Task: estimate the r2SCAN result for Y3Ni2Pd (P4/mmm, tetragonal).
Answer: Y 4d partial density of states at the Fermi level per eV per Y atom 0.61, Ni 3d partial density of states at the Fermi level per eV per Ni atom 0.50 and Pd 4d partial density of states at the Fermi level per eV per Pd atom 0.16

Q: What does r2SCAN+U give for Ca3Cu2V3O12 (I41/acd)?
A: The Ca 3d partial density of states at the Fermi level per eV per Ca atom is 0.007, the Cu 3d partial density of states at the Fermi level per eV per Cu atom is 1.53, the V 3d partial density of states at the Fermi level per eV per V atom is 0.19 and the O 2p partial density of states at the Fermi level per eV per O atom is 0.058.

Q: What does r2SCAN give for Mg2Pt5Sb (Pbam, orthorhombic)?
A: The Pt 5d partial density of states at the Fermi level per eV per Pt atom is 0.38, the Sb 5s partial density of states at the Fermi level per eV per Sb atom is 0.14 and the Sb 5p partial density of states at the Fermi level per eV per Sb atom is 0.32.

Q: What does r2SCAN+rVV10 give for La6RhSb2 (P-62m, hexagonal)?
A: The La 5d partial density of states at the Fermi level per eV per La atom is 1.02, the La 4f partial density of states at the Fermi level per eV per La atom is 0.093, the Rh 4d partial density of states at the Fermi level per eV per Rh atom is 0.27, the Sb 5s partial density of states at the Fermi level per eV per Sb atom is 0.017 and the Sb 5p partial density of states at the Fermi level per eV per Sb atom is 0.13.

Task: estimate the r2SCAN result for SrPd4In6 (P-6m2, hexagonal).
Answer: Sr 4d partial density of states at the Fermi level per eV per Sr atom 0.35, Pd 4d partial density of states at the Fermi level per eV per Pd atom 0.21, In 5s partial density of states at the Fermi level per eV per In atom 0.078 and In 5p partial density of states at the Fermi level per eV per In atom 0.29

Q: What does r2SCAN give for alpha-Th?
A: The Th 6d partial density of states at the Fermi level per eV per Th atom is 0.65 and the Th 5f partial density of states at the Fermi level per eV per Th atom is 0.36.

Q: What does r2SCAN give for LaRhPtGe2 (P4/nmm, tetragonal)?
A: The La 5d partial density of states at the Fermi level per eV per La atom is 0.54, the La 4f partial density of states at the Fermi level per eV per La atom is 0.060, the Rh 4d partial density of states at the Fermi level per eV per Rh atom is 0.45, the Pt 5d partial density of states at the Fermi level per eV per Pt atom is 0.18, the Ge 4s partial density of states at the Fermi level per eV per Ge atom is 0.042 and the Ge 4p partial density of states at the Fermi level per eV per Ge atom is 0.27.

Q: What does r2SCAN give for CuNi3Se6 (R3, rhombohedral)?
A: The Cu 3d partial density of states at the Fermi level per eV per Cu atom is 0.27, the Ni 3d partial density of states at the Fermi level per eV per Ni atom is 0.55 and the Se 4p partial density of states at the Fermi level per eV per Se atom is 0.47.

Q: What does r2SCAN give for Ti2Pt2In (P4/mbm, tetragonal)?
A: The Ti 3d partial density of states at the Fermi level per eV per Ti atom is 1.04, the Pt 5d partial density of states at the Fermi level per eV per Pt atom is 0.25, the In 5s partial density of states at the Fermi level per eV per In atom is 0.027 and the In 5p partial density of states at the Fermi level per eV per In atom is 0.26.

Q: What does r2SCAN give for Ba3CaPt (P41)?
A: The Ba 5d partial density of states at the Fermi level per eV per Ba atom is 0.80, the Ca 3d partial density of states at the Fermi level per eV per Ca atom is 0.43 and the Pt 5d partial density of states at the Fermi level per eV per Pt atom is 0.053.

Task: estimate the r2SCAN result for TaW (P21/m, monoclinic).
Answer: Ta 5d partial density of states at the Fermi level per eV per Ta atom 0.78 and W 5d partial density of states at the Fermi level per eV per W atom 0.53

Q: What does r2SCAN give for Co2PdPt6 (C2/m, monoclinic)?
A: The Co 3d partial density of states at the Fermi level per eV per Co atom is 0.92, the Pd 4d partial density of states at the Fermi level per eV per Pd atom is 0.78 and the Pt 5d partial density of states at the Fermi level per eV per Pt atom is 0.79.